r2SCAN meta-GGA run on Sc3Ti5N8 [R-3m] finished: relative width of the superconducting gap distribution on the Fermi surface in r2SCAN, with any spin-orbit coupling correction = 61 %, clean-limit London penetration depth (r2SCAN, with any spin-orbit correction) = 47 nm, coherence length ξ of the defect-free superconductor from r2SCAN, with any correction for spin-orbit interaction = 134 nm, λ⟨ω²⟩ (r2SCAN, with any SOC correction) = 1037 meV², logarithmic moment ω_log of the Eliashberg spectral function at the r2SCAN level, after any spin-orbit correction = 34.1 meV